DFT results

CaZr4Ru5 [P4/mmm, no. 123] by r²SCAN → interband ε2 (3 eV) 20, interband ε2 (5 eV) 12
K3Ag2MgF9 [P4/mmm] by r²SCAN → interband ε2 (3 eV) 0.02, interband ε2 (5 eV) 0.09
Fe2Rh3 [I4/mmm, no. 139] by r²SCAN → interband ε2 (3 eV) 22, interband ε2 (5 eV) 6.4
orthorhombic UB2C by r²SCAN → interband ε2 (3 eV) 12, interband ε2 (5 eV) 8.3
La2MgIr2 [C2/c, no. 15] by r²SCAN → interband ε2 (3 eV) 17, interband ε2 (5 eV) 8.4
CaGaP [Pnma, no. 62] by r²SCAN → interband ε2 (0.5 eV) 19, interband ε2 (0.75 eV) 11, interband ε2 (1 eV) 5.2, interband ε2 (1.25 eV) 3.7, interband ε2 (1.5 eV) 3.3, interband ε2 (2 eV) 6.6
Sr2IrIn [Amm2, no. 38] by r²SCAN → interband ε2 (3 eV) 8.0, interband ε2 (5 eV) 2.2
ZrCuAuAl [P-6m2, no. 187] by r²SCAN → interband ε2 (0.5 eV) 27, interband ε2 (0.75 eV) 34, interband ε2 (1 eV) 21, interband ε2 (1.25 eV) 21, interband ε2 (1.5 eV) 23, interband ε2 (2 eV) 20